1. CsAu2Sb (Fd-3m, No. 227): r²SCAN volume of the conventional unit cell (Z = 8) 1662 Å³
2. K2Ge2Se5 (C2/c, No. 15): r2SCAN+rVV10 unit cell volume 2181 Å³, number of formula units Z 8
3. Cs2PtH6 (Fm-3m, No. 225): r²SCAN cell volume V (Z = 4) 723.6 Å³
4. YPd4Al8 (I4/mmm, No. 139): r²SCAN volume of the conventional unit cell 416.8 Å³, number of formula units Z 2